First-principles data

Within r²SCAN+U, Cd2CeMnO6 [P21/c] is found to have an electron density of states mass of 11 m_e, an effective density of conduction states at 300 K of 9.5e+20 per cm³, a distance to the next conduction band of its spin of 0.00 eV, a hole mass of 2.3 m_e, a hole density of states mass of 2.5 m_e and an effective density of valence states at 300 K of 1e+20 per cm³.

Sr3AlN3 [P21/c] was studied in DFT (r2SCAN), where its electron density of states mass equals 0.30 m_e, its effective density of conduction states at 300 K equals 4.2e+18 per cm³, its distance to the next conduction band equals 0.38 eV, its hole mass equals 3.1 m_e, its hole density of states mass equals 5.5 m_e and its effective density of valence states at 300 K equals 3.3e+20 per cm³.

TeZn [P63mc] was studied in r²SCAN+rVV10, where its electron density of states mass equals 0.12 m_e, its effective density of conduction states at 300 K equals 1e+18 per cm³, its distance to the next conduction band equals 0.20 eV, its hole mass equals 0.76 m_e, its hole density of states mass equals 1.2 m_e and its effective density of valence states at 300 K equals 3.4e+19 per cm³. In the lab, TeZn (F-43m) shows a hole mass of 0.6 m_e (300 K).

Within DFT (r2SCAN), Cs3LaN18 [P-1] is found to have an electron density of states mass of 16 m_e, an effective density of conduction states at 300 K of 1.6e+21 per cm³, a distance to the next conduction band of 0.00 eV, a hole mass of 16 m_e, a hole density of states mass of 10 m_e and an effective density of valence states at 300 K of 8.3e+20 per cm³.

Within DFT (r2SCAN), MoNaO8PuSe [I-4] is found to have an electron density of states mass of 1.4 m_e, an effective density of conduction states at 300 K of 4.1e+19 per cm³, a distance to the next conduction band of its spin of 0.31 eV, a distance to the conduction bottom of the other spin of 0.73 eV, a hole mass of 21 m_e and a hole density of states mass of 9.7 m_e.

Within r²SCAN+rVV10, C4H10CaN8O6 [P-1] is found to have an electron density of states mass of 16 m_e, an effective density of conduction states at 300 K of 1.5e+21 per cm³, a distance to the next conduction band of 0.10 eV, a hole mass of 6.4 m_e, a hole density of states mass of 6.4 m_e and an effective density of valence states at 300 K of 4e+20 per cm³.

Within DFT (r2SCAN), Ba2CsN15 [Pnma] is found to have an electron density of states mass of 1.3 m_e, an effective density of conduction states at 300 K of 3.8e+19 per cm³, a distance to the next conduction band of 0.01 eV, a hole mass of 7.8 m_e, a hole density of states mass of 5.7 m_e and an effective density of valence states at 300 K of 3.4e+20 per cm³.

Within r²SCAN+rVV10, KNa3Cl4 [Cmmm] is found to have an electron density of states mass of 0.42 m_e, an effective density of conduction states at 300 K of 6.8e+18 per cm³, a distance to the next conduction band of 1.82 eV, a hole mass of 3.6 m_e, a hole density of states mass of 4.9 m_e and an effective density of valence states at 300 K of 2.7e+20 per cm³.

Within r²SCAN+U, CrF6Mg [R-3] is found to have an electron density of states mass of 4.3 m_e, an effective density of conduction states at 300 K of 2.2e+20 per cm³, a distance to the next conduction band of its spin of 2.93 eV, a distance to the conduction bottom of the other spin of 1.59 eV, a hole mass of 11 m_e and a hole density of states mass of 16 m_e.

Cd2Pt3O8 [R-3m] was studied in DFT (r2SCAN), where its electron density of states mass equals 3.8 m_e, its effective density of conduction states at 300 K equals 1.9e+20 per cm³, its distance to the next conduction band equals 0.29 eV, its hole mass equals 6.2 m_e, its hole density of states mass equals 16 m_e and its effective density of valence states at 300 K equals 1.5e+21 per cm³.

CaO4PdSc [C2/c] was studied in DFT (r2SCAN), where its electron density of states mass equals 1.6 m_e, its effective density of conduction states at 300 K equals 5.2e+19 per cm³, its distance to the next conduction band of its spin equals 1.06 eV, its hole mass equals 7.7 m_e, its hole density of states mass equals 13 m_e and its effective density of valence states at 300 K equals 1.1e+21 per cm³.

C14H16BrNO4 [P21] was studied in r²SCAN+rVV10, where its electron density of states mass equals 7.9 m_e, its effective density of conduction states at 300 K equals 5.6e+20 per cm³, its distance to the next conduction band equals 0.00 eV, its hole mass equals 3.0 m_e, its hole density of states mass equals 5.4 m_e and its effective density of valence states at 300 K equals 3.2e+20 per cm³.

Within r²SCAN+U, LuMnF5 [C2/c] is found to have an electron density of states mass of 0.59 m_e, an effective density of conduction states at 300 K of 1.1e+19 per cm³, a distance to the next conduction band of its spin of 1.46 eV, a hole density of states mass of 30 m_e, an effective density of valence states at 300 K of 4.1e+21 per cm³ and a distance to the next valence band of its spin of 0.85 eV.

Rb5N2I4 [P2/m] was studied in r²SCAN+rVV10, where its electron density of states mass equals 2.7 m_e, its effective density of conduction states at 300 K equals 1.1e+20 per cm³, its distance to the next conduction band of its spin equals 0.95 eV, its distance to the conduction bottom of the other spin equals 0.24 eV, its hole mass equals 28 m_e and its hole density of states mass equals 9.8 m_e.

Within DFT (r2SCAN), Cu2HO5P [P21/c] is found to have an electron density of states mass of 8.2 m_e, an effective density of conduction states at 300 K of 5.8e+20 per cm³, a distance to the next conduction band of its spin of 0.00 eV, a hole mass of 6.8 m_e, a hole density of states mass of 5.9 m_e and an effective density of valence states at 300 K of 3.6e+20 per cm³.

Within r²SCAN+rVV10, Rb2PuCl5 [Pnma] is found to have an electron density of states mass of 8.9 m_e, an effective density of conduction states at 300 K of 6.7e+20 per cm³, a distance to the next conduction band of its spin of 0.00 eV, a distance to the conduction bottom of the other spin of 1.62 eV, a hole density of states mass of 24 m_e and an effective density of valence states at 300 K of 2.9e+21 per cm³.

Within DFT (r2SCAN), HgAuO2 [P-1] is found to have an electron density of states mass of 0.91 m_e, an effective density of conduction states at 300 K of 2.2e+19 per cm³, a distance to the next conduction band of 1.54 eV, a hole mass of 1.1 m_e, a hole density of states mass of 1.7 m_e and an effective density of valence states at 300 K of 5.4e+19 per cm³.

Li2O3Ta [Fddd] was studied in DFT (r2SCAN), where its electron density of states mass equals 5.6 m_e, its effective density of conduction states at 300 K equals 3.3e+20 per cm³, its distance to the next conduction band equals 0.00 eV, its hole mass equals 2.4 m_e, its hole density of states mass equals 4.0 m_e and its effective density of valence states at 300 K equals 2e+20 per cm³.

CdKN3O6 [R3] was studied in DFT (r2SCAN), where its electron density of states mass equals 30 m_e, its effective density of conduction states at 300 K equals 4.2e+21 per cm³, its distance to the next conduction band equals 0.01 eV, its hole mass equals 1.8 m_e, its hole density of states mass equals 8.3 m_e and its effective density of valence states at 300 K equals 6e+20 per cm³.

B2FeO6Sr2 [C2/m] was studied in r²SCAN+U, where its electron density of states mass equals 2.0 m_e, its effective density of conduction states at 300 K equals 7.3e+19 per cm³, its distance to the next conduction band of its spin equals 0.17 eV, its hole mass equals 11 m_e, its hole density of states mass equals 11 m_e and its effective density of valence states at 300 K equals 8.6e+20 per cm³.

Fe2N4Sr3 [Pnna] was studied in DFT (r2SCAN), where its electron density of states mass equals 12 m_e, its effective density of conduction states at 300 K equals 1e+21 per cm³, its distance to the next conduction band of its spin equals 0.00 eV, its hole mass equals 2.4 m_e, its hole density of states mass equals 3.3 m_e and its effective density of valence states at 300 K equals 1.5e+20 per cm³.

GaO6ScTe [P-31c] was studied in DFT (r2SCAN), where its electron density of states mass equals 2.8 m_e, its effective density of conduction states at 300 K equals 1.1e+20 per cm³, its distance to the next conduction band equals 0.50 eV, its hole mass equals 4.1 m_e, its hole density of states mass equals 17 m_e and its effective density of valence states at 300 K equals 1.7e+21 per cm³.

Within DFT (r2SCAN), NaZrVO5 [C2/c] is found to have an electron density of states mass of 2.0 m_e, an effective density of conduction states at 300 K of 7.1e+19 per cm³, a distance to the next conduction band of 0.13 eV, a hole mass of 0.96 m_e, a hole density of states mass of 3.9 m_e and an effective density of valence states at 300 K of 1.9e+20 per cm³.

Ag2Br6Te [R-3] was studied in r²SCAN+rVV10, where its electron density of states mass equals 7.3 m_e, its effective density of conduction states at 300 K equals 4.9e+20 per cm³, its distance to the next conduction band equals 0.03 eV, its hole mass equals 2.6 m_e, its hole density of states mass equals 8.3 m_e and its effective density of valence states at 300 K equals 6e+20 per cm³.

C10H8F3NO3S [P21] was studied in r²SCAN+rVV10, where its electron density of states mass equals 7.1 m_e, its effective density of conduction states at 300 K equals 4.7e+20 per cm³, its distance to the next conduction band equals 0.00 eV, its hole mass equals 13 m_e, its hole density of states mass equals 12 m_e and its effective density of valence states at 300 K equals 1.1e+21 per cm³.

Within DFT (r2SCAN), KCaPO4 [Pnma] is found to have an electron density of states mass of 0.59 m_e, an effective density of conduction states at 300 K of 1.1e+19 per cm³, a distance to the next conduction band of 0.72 eV, a hole mass of 3.5 m_e, a hole density of states mass of 3.7 m_e and an effective density of valence states at 300 K of 1.8e+20 per cm³.

Ag2BaGeS4 [I-42m] was studied in DFT (r2SCAN), where its electron density of states mass equals 0.24 m_e, its effective density of conduction states at 300 K equals 3e+18 per cm³, its distance to the next conduction band equals 1.94 eV, its hole mass equals 0.59 m_e, its hole density of states mass equals 0.59 m_e and its effective density of valence states at 300 K equals 1.1e+19 per cm³.

Cl4SnSr [I-4m2] was studied in r²SCAN+rVV10, where its electron density of states mass equals 1.4 m_e, its effective density of conduction states at 300 K equals 4.2e+19 per cm³, its distance to the next conduction band equals 0.00 eV, its hole mass equals 0.33 m_e, its hole density of states mass equals 1.1 m_e and its effective density of valence states at 300 K equals 3.1e+19 per cm³.

BrFr2I [R-3m] was studied in r²SCAN+rVV10, where its electron density of states mass equals 0.33 m_e, its effective density of conduction states at 300 K equals 4.7e+18 per cm³, its distance to the next conduction band equals 2.04 eV, its hole mass equals 6.4 m_e, its hole density of states mass equals 12 m_e and its effective density of valence states at 300 K equals 9.8e+20 per cm³.

GdNpOP [Pmc21] was studied in DFT (r2SCAN), where its electron density of states mass equals 1.7 m_e, its effective density of conduction states at 300 K equals 5.5e+19 per cm³, its distance to the next conduction band of its spin equals 0.09 eV, its hole mass equals 1.2 m_e, its hole density of states mass equals 1.4 m_e and its effective density of valence states at 300 K equals 4.3e+19 per cm³.

Cl6MgNiRb [C2] was studied in r²SCAN+U+rVV10, where its electron density of states mass equals 11 m_e, its effective density of conduction states at 300 K equals 9.8e+20 per cm³, its distance to the next conduction band of its spin equals 1.78 eV, its hole mass equals 17 m_e, its hole density of states mass equals 14 m_e and its effective density of valence states at 300 K equals 1.3e+21 per cm³.

Na2Cm2Ti3O10 [I4/mmm] was studied in DFT (r2SCAN), where its electron density of states mass equals 1.2 m_e, its effective density of conduction states at 300 K equals 3.3e+19 per cm³, its distance to the next conduction band of its spin equals 0.12 eV, its hole mass equals 4.8 m_e, its hole density of states mass equals 7.1 m_e and its effective density of valence states at 300 K equals 4.7e+20 per cm³.